1. Ag2 Mg9 Sr3 (#71): r²SCAN ε″ (interband, 3 eV) 4.5, ε″ (interband, 5 eV) 2.1